Calculated properties

We ran r²SCAN on TaNbCo4Al6 (I4/mmm) and found that its unit cell volume is 311.8 Å³ and its number of formula units Z is 2.
When Hf3Pt15Sn2 (P4/mmm) is calculated with GGA-PBE, the unit cell volume (Z = 1) is 331.2 Å³.
We ran r²SCAN on Sc6In3Al (P21/m) and found that its unit cell volume is 443.4 Å³, its number of formula units Z is 2 and its volume per atom is 22.17 Å³.
We ran SevenNet-l3i5 (machine-learned potential) on XA-type Ti2CoAl and found that its unit cell volume is 231.7 Å³ and its number of formula units Z is 4.
We ran PET-OMAD-S (machine-learned potential) on Hg3ZnSe4 (P3m1) and found that its unit cell volume is 217.1 Å³ and its number of atoms in the cell is 8.
We ran PET-MAD-S 1.6+D3(BJ) (machine-learned potential) on rutile SnO2 and found that its unit cell volume (Z = 2) is 71.99 Å³.
When CuZnGa (P-62m) is calculated with GGA-PBEsol, the unit cell volume is 123.8 Å³, the number of formula units Z is 3 and the volume per atom is 13.75 Å³.
We ran r²SCAN on Rb2Au2SeS (Amm2) and found that its unit cell volume is 379.3 Å³ and its number of formula units Z is 2.
We ran optB86b-vdW on SnGeCl2F4 (Cm) and found that its unit cell volume is 280.5 Å³ and its number of atoms in the cell is 16.
We ran LDA on C1b MgAgAs and found that its unit cell volume is 230.7 Å³ and its number of formula units Z is 4.
When YZrCu2Ge2 (P-6m2) is calculated with LDA, the unit cell volume is 100.5 Å³ and the number of formula units Z is 1.
When KTlGe2I6 (Fm-3m) is calculated with r²SCAN, the unit cell volume is 1615 Å³ and the number of formula units Z is 4.
When α-LiAlO2 is calculated with PET-OMat-S (machine-learned potential), the unit cell volume (hexagonal axes, 12 atoms) is 99.04 Å³.
We ran BEEF-vdW on Bi3(TeO6)(BO3) (P63) and found that its unit cell volume is 413.6 Å³ and its number of formula units Z is 2.
We ran r²SCAN on Pb2LuSbO6 (R3) and found that its unit cell volume (hexagonal axes) is 426.3 Å³ and its number of atoms in the cell is 30.
When CoO (P4/nmm) is calculated with r²SCAN+U+rVV10, the unit cell volume is 44.28 Å³ and the number of atoms in the cell is 4.
When WMoO6 (P21) is calculated with PET-MAD-S 1.6 (machine-learned potential), the unit cell volume is 219.0 Å³ and the number of atoms in the cell is 16.
When TiAl3O6 (R3) is calculated with SevenNet-l3i5 (machine-learned potential), the unit cell volume (hexagonal axes) is 278.4 Å³ and the number of atoms in the cell is 30.
We ran r²SCAN on Be2InF7 (C2/m) and found that its unit cell volume (Z = 4) is 653.6 Å³ and its volume per atom is 16.34 Å³.
When BaIn2O4 (P21/m) is calculated with GGA-PBEsol, the unit cell volume is 227.4 Å³ and the number of formula units Z is 2.
When Bi2Se3 (C2/m) is calculated with GFN1-xTB (tight binding), the unit cell volume (10 atoms) is 256.9 Å³ and the volume per atom is 25.69 Å³.
When Fr4AuBr3 (Cmmm) is calculated with HSE, the unit cell volume is 847.6 Å³ and the number of formula units Z is 2.
When LaScPb (I4/mmm) is calculated with GGA-PBEsol, the unit cell volume (12 atoms) is 350.3 Å³.
When Mo2Al3B10 (C2/m) is calculated with r²SCAN, the unit cell volume is 255.6 Å³ and the number of formula units Z is 2.